Computed values

1. PtLi₅ (#189): HISS+SOC cell volume V 92.59 Å³, number of atoms in the cell 6
2. VCdCaO₃Te (#4): r2SCAN cell volume V 515.2 Å³, number of atoms in the cell 28, volume per atom 18.40 Å³
3. strontium thioaluminate (#70): r2SCAN cell volume V 5264 Å³, number of atoms in the cell 224, volume per atom 23.50 Å³
4. D03 YMg₃: PET-OMAD-S (machine-learned potential) cell volume V (16 atoms) 380.8 Å³
5. MnSn (P6/mmm): HISS (remark: doubtful) cell volume V 139.1 Å³, number of atoms in the cell 6, volume per atom 23.19 Å³
6. Gd3MgO (Pm-3m): r2SCAN cell volume V 116.9 Å³, number of formula units Z 1
7. MgCoH3 (Pm-3m): PBEsol cell volume V 34.75 Å³, number of atoms in the cell 5, volume per atom 6.950 Å³
8. MgV2O6 (C2/m): PBE cell volume V (Z = 2) 247.5 Å³